monoclinic LaYNb2O8 (P2, #3) by PBEsol -> conventional cell volume 153.1 Å³, number of formula units Z 1, volume per atom 12.75 Å³
monoclinic Cs3NaLiF5 (Cm, #8) by r2SCAN0 -> volume of the unit cell 410.4 Å³, number of formula units Z 2
orthorhombic K2AgI2Br (Immm, #71) by PET-OMat-S (machine-learned potential) -> cell volume V 459.7 Å³, number of formula units Z 2
hexagonal ZrTiCrC (P-6m2, #187) by SevenNet-l3i5 (machine-learned potential) (remark: doubtful: it relaxed to a cell whose proportions differ from the given one's by over 8%) -> volume of the conventional unit cell (8 atoms) 114.5 Å³
In5P4Sb (Cm) by PET-OMAD-S (machine-learned potential) -> unit cell volume (20 atoms) 539.7 Å³, volume per atom 26.98 Å³
SrLaAlS4 (P21/m) by r2SCAN -> volume of the unit cell (Z = 2) 346.6 Å³
trigonal RbAgI2 (P-3m1, #164) by PBEsol -> cell volume V (Z = 1) 141.8 Å³
tetragonal KOH·2H2O (P4mm, #99) by PBEsol -> unit cell volume 81.63 Å³, number of atoms in the cell 9, volume per atom 9.070 Å³
trigonal WTiSi2C4 (P3m1, #156) by HSEsol -> unit cell volume 91.30 Å³, number of atoms in the cell 8, volume per atom 11.41 Å³
hexagonal RbC6 (P63/mmc, #194) by r2SCAN -> volume of the conventional unit cell (14 atoms) 180.5 Å³
orthorhombic B5PAs2Sb2 (Imm2, #44) by r2SCAN -> cell volume V 297.4 Å³, number of formula units Z 2
two-layer pseudowollastonite (monocalcium silicate) by r2SCANh -> conventional cell volume 788.4 Å³, number of formula units Z 12